Task: estimate the PBEsol result for Ca3 Si2 Sn1 Sr3 (P-62c).
Answer: volume of the unit cell 555.8 Å³ and number of atoms in the cell 18

Q: What does r2SCAN give for ZnCoFe2V2O10 (Pmn21)?
A: The volume of the unit cell is 403.8 Å³ and the number of formula units Z is 2.

Task: estimate the PBEsol result for Cl1 P2 Pb1 Ta1 (Ima2).
Answer: volume of the unit cell 446.8 Å³ and number of formula units Z 4

Task: estimate the PBEsol result for Ga2 In2 P3 Sb1 (R3m).
Answer: volume of the unit cell (hexagonal axes) 595.9 Å³ and number of formula units Z 3

Task: estimate the PET-MAD-S 1.6 (machine-learned potential) result for Na2 O1 Se1 (P-6m2).
Answer: volume of the unit cell 150.4 Å³ and number of atoms in the cell 8

Q: What does MS0 give for SrGeSSe (P4/mmm)?
A: The volume of the unit cell (4 atoms) is 103.8 Å³ and the volume per atom is 25.96 Å³.

Task: estimate the PBEsol result for Ba2SrAlO (P4/mmm).
Answer: volume of the unit cell 148.4 Å³ and number of atoms in the cell 5

Q: What does HSE06 give for Ag1 Cu1 Ni7 Sn3 (Imm2)?
A: The volume of the unit cell is 320.8 Å³ and the number of atoms in the cell is 24.

Task: estimate the HSE06 result for PtAgBi2 (P-3m1).
Answer: volume of the unit cell (Z = 1) 98.08 Å³

Task: estimate the r2SCAN+rVV10 result for H2 Na2 Pd1 (I4/mmm).
Answer: volume of the unit cell 138.4 Å³ and number of atoms in the cell 10

Task: estimate the r2SCAN result for Mg3Se2S (Pm).
Answer: volume of the unit cell 299.1 Å³, number of formula units Z 2 and volume per atom 24.93 Å³

Q: What does RPBE give for Ta4AlC3 (P63/mmc)?
A: The volume of the unit cell is 208.6 Å³, the number of formula units Z is 2 and the volume per atom is 13.04 Å³.

Task: estimate the PBEsol result for Ag1 Te2 (C2/c).
Answer: volume of the unit cell 619.7 Å³ and number of formula units Z 8

Task: estimate the PBE result for N8 Sc7 Y1 (C2/m).
Answer: volume of the unit cell 381.0 Å³ and number of formula units Z 2

Task: estimate the r2SCAN result for H6 Rb2 Si1 (Fm-3m).
Answer: volume of the unit cell 533.5 Å³ and number of atoms in the cell 36

Q: What does PET-OMAD-S (machine-learned potential) give for Ca2 S1 Se1 (R3m)?
A: The volume of the unit cell (hexagonal axes) is 288.1 Å³ and the number of formula units Z is 3.

Task: estimate the PBE result for ordered Ba0.75Sr0.25Cl2 (Pm-3m).
Answer: volume of the unit cell 392.9 Å³ and number of atoms in the cell 12

Q: What does PBEsol give for C15 ZrMn2?
A: The volume of the unit cell (24 atoms) is 332.2 Å³.

Task: estimate the PBEsol result for Se1 Si1 Zr1 (P4/nmm).
Answer: volume of the unit cell 107.6 Å³, number of atoms in the cell 6 and volume per atom 17.94 Å³

Task: estimate the PBEsol result for C2 Cr1 Mg1 N2 Y2 (P63/mmc).
Answer: volume of the unit cell (Z = 2) 195.0 Å³

Q: What does HSE06 give for Ag3Cd2SbO6 (C2/m)?
A: The volume of the unit cell is 362.8 Å³, the number of formula units Z is 2 and the volume per atom is 15.11 Å³.

Task: estimate the r2SCAN+SOC result for Sr1 Y1 Zn1 (I4/mmm).
Answer: volume of the unit cell (Z = 4) 386.3 Å³ and volume per atom 32.19 Å³

Q: What does r2SCAN+U give for Mg2 Ni2 O9 Ta2 (P-3c1)?
A: The volume of the unit cell (Z = 2) is 319.8 Å³ and the volume per atom is 10.66 Å³.

Q: What does PET-MAD-S 1.6 (machine-learned potential) give for C1 F1 La1 N2 (P21/m)?
A: The volume of the unit cell is 135.3 Å³, the number of formula units Z is 2 and the volume per atom is 13.53 Å³.